When Sr2Cu2TeO6Br2 (P21/c) is calculated with r2SCAN shifted to the HSE06 gap, the long-wavelength refractive index is 1.83, the electronic part of the relative permittivity (εel) is 3.36, the index of refraction n for 589 nm light is 1.87, the long-wavelength refractive-index anisotropy is 0.127, the 589 nm birefringence is 0.157 and the Abbe number Vd is 26.
We ran r2SCAN shifted to the HSE06 gap on KNaCu2Se2 (P-3m1, no. 164) and found that its long-wavelength refractive index is 2.49, its electronic part of the relative permittivity (εel) is 6.19, its index of refraction n for 589 nm light is 2.61, its long-wavelength refractive-index anisotropy is 0.572, its 589 nm birefringence is 0.606 and its photon energy at which the direct absorption coefficient reaches 1 μm⁻¹ is 1.26 eV.